DFT results

With DFT (r2SCAN), we obtain for SnZn2CsP3 [Ama2] a volume of the unit cell (Z = 4) of 681.2 Å³.